Task: estimate the PBEsol on HSE06 bands with spin–orbit coupling result for cubic Mg2Si (space group Fm-3m) ((110) in-plane biaxial strain of +1%).
Answer: directionally averaged electron mobility at 300 K 486.2 cm² V⁻¹ s⁻¹, mean μe in the strained plane at 300 K 530.0 cm² V⁻¹ s⁻¹, electron mobility μ⊥ (perpendicular to the strained plane, T = 300 K) 398.5 cm² V⁻¹ s⁻¹, μh (300 K, directional average) 209.8 cm² V⁻¹ s⁻¹, average μh in the strain plane at 300 K 118.8 cm² V⁻¹ s⁻¹ and hole drift mobility perpendicular to the plane of strain (T = 300 K) 391.9 cm² V⁻¹ s⁻¹
In the lab, unstrained Mg2Si (antifluorite, Fm-3m) shows an electron mobility of 400 cm²/(V s) and a hole mobility of 70 cm²/(V s) (298 K).

Task: estimate the PBEsol on HSE06 bands with spin–orbit coupling result for tetragonal Ga2AlBN4 (space group P-42m) (shear strain of +1.5% between the [100] and [001] directions).
Answer: directionally averaged electron mobility at 300 K 823.1 cm² V⁻¹ s⁻¹ and μh (300 K, directional average) 82.60 cm² V⁻¹ s⁻¹

Task: estimate the PBEsol on HSE06 bands with spin–orbit coupling result for rhombohedral TaTe2H (space group R3m).
Answer: directionally averaged electron mobility at 300 K 1154 cm² V⁻¹ s⁻¹, ab-plane electron mobility μe at T = 300 K 1111 cm² V⁻¹ s⁻¹ and c-axis electron mobility μn (300 K) 1242 cm² V⁻¹ s⁻¹